First-principles data

| Compound | Space group | Functional | Result |
|---|---|---|---|
| SrAgAu2Ga | I-4m2 | r²SCAN | shortest Ag–Au bond length 2.73 Å; shortest Au–Ga bond length 2.73 Å; shortest Sr–Au bond length 3.31 Å |
| C15H17NO2S | P21 | r²SCAN+rVV10 | shortest H–N bond length 1.02 Å; shortest C–H bond length 1.08 Å; nearest-neighbour C–C distance 1.39 Å; shortest O–S bond length 1.44 Å |
| Mn4Ni2GeSi | P-4m2 | r²SCAN | shortest Mn–Ni bond length 2.51 Å; shortest Ni–Si bond length 2.51 Å; nearest-neighbour Mn–Mn distance 2.53 Å; shortest Mn–Ge bond length 2.59 Å |
| Ti4GaN2 | Cmcm | r²SCAN | shortest Ti–N bond length 2.07 Å; shortest Ti–Ga bond length 2.55 Å |
| Rb5AuO2Te | P4/mmm | r²SCAN+rVV10 | shortest Au–O bond length 2.00 Å; shortest Rb–O bond length 2.72 Å; shortest Rb–Te bond length 3.76 Å |
| Na5H29I2O24 | P-1 | r²SCAN+rVV10 | shortest H–O bond length 0.97 Å; shortest I–O bond length 1.79 Å; shortest Na–O bond length 2.28 Å |
| CeIn3S6 | P2_1/m | r²SCAN | shortest In–S bond length 2.54 Å; shortest Ce–S bond length 2.84 Å |
| Mn3AuN | Pm-3m | r²SCAN | shortest Mn–N bond length 2.01 Å; shortest Mn–Au bond length 2.84 Å |